Gd2MgBe2Si2O10 in P21/c
functional: r²SCAN+U, at the ground state's structure
predicted Ce³⁺ 5d level position below the host CBM: 0.68 eV

LaMgAlSiN4 in I-4
functional: PBEsol, at the ground state's structure
predicted Ce³⁺ 5d level position below the host CBM: 0.18 eV

Sr2CaAlO4F in P4/mbm
functional: PBEsol, at the ground state's structure
predicted Ce³⁺ 5d level position below the host CBM: 1.18 eV